DFT results

Compound; Space group; Case; Functional; Remark; Result; observed
cubic Ni3Ge (110) on top of cubic ScPdSb (110); -; -; r²SCAN+rVV10 with HSE06 band edges; this method failed a lab check: a barrier's change between two metals on one substrate; "Schottky barrier height for electrons 0.48 eV; Schottky barrier height for holes -0.08 eV"; -
MgAg2SiTe4; I-42m; -; DFT (r2SCAN); -; lowest zone-center optical phonon frequency (negative if imaginary) 34.41 cm^-1; -
Cu6PdPt; P4/mmm; at the lattice parameters of PtNiCu6; AM05; -; electronic density of states near the Fermi level (within about 0.2 eV) 0.408 states/eV per atom; -
PtSbP; P21/c; -; DFT (r2SCAN); -; "mean net atomic charge of Pt from Bader analysis -0.54 e; mean net atomic charge of Sb from Bader analysis 0.64 e; mean net atomic charge of P from Bader analysis -0.10 e"; -
Sn2TiO6; P-31c; -; hybrid DFT (HSE06); doubtful: it includes the strain energy of another functional's geometry; energy measured from that of the P-31m ordering with an unlike-pair fraction of 67% -60.31 meV/atom; -
Au2V3Ti3; R32; -; DFT (r2SCAN); -; "mean net atomic charge of Ti from Bader analysis 1.09 e; mean net atomic charge of V from Bader analysis 0.41 e; mean net atomic charge of Au from Bader analysis -2.25 e"; -
P21/c Pb2O3(100) on Fd-3m CoAl2O4(110); -; -; r²SCAN+rVV10 with HSE06 band edges; -; "valence-band offset (Pb2O3 minus CoAl2O4) 0.11 eV; conduction-band offset (Pb2O3 minus CoAl2O4) -3.00 eV"; -
VB2O4; P21/c; -; r²SCAN+U+rVV10; -; K_0 194 GPa; -
Sr2AgO2Cl; R-3m; -; r²SCAN shifted to the HSE06 gap; -; "direct absorption onset at α = 1 μm⁻¹ 4.43 eV; theoretical absorption onset relative to the band gap 0.21 eV; direct absorption onset at α = 10 μm⁻¹ 4.48 eV; coefficient of direct absorption for 589 nm light 0.00 per μm; ideal PCE at 0.5 μm absorber thickness (direct transitions only) 0.0 %"; -
4H-stannic sulfide; P63mc; under an applied pressure of 4 GPa; mTASK; -; theoretical E_g (direct) 2.411 eV; SnS2 (CdI2 type, P-3m1) at ambient pressure: smallest direct gap 2.88 eV (single crystal, forbidden direct transitions, optical absorption)
beta-dipotassium chromate; -; -; hybrid DFT (HSE06); -; "theoretical minimum direct band gap 4.52 eV; theoretical band gap including spin-orbit coupling 4.52 eV"; -
GaBNAs; Pmc21; -; DFT (r2SCAN); -; mean atomic volume 12.7 Å³ per atom; -